Q: What does r2SCAN+rVV10 give for CuSBr (P-3m1, no. 164)?
A: The density of states at the Fermi energy is 0.30 per eV per atom.

Task: estimate the r2SCAN+rVV10 result for the (001) facet of Sn₂SbAs₃ (I4/mmm, no. 139).
Answer: surface energy σ 0.5 J/m2

Task: estimate the r²SCAN result for PuF3 (P63/mmc).
Answer: magnetic moment on the plutonium atom 4.47 μ_B

Q: What does r²SCAN give for Cd₃ZnSe₄ (P-43m, no. 215)?
A: The lowest ω_opt(Γ) (< 0 if imaginary) is 42.85 cm-1, the average lattice thermal conductivity at 300 K is 6.129 W/m·K and the orientation-averaged phonon thermal conductivity at 300 K for isotopically pure material is 6.247 W/m·K.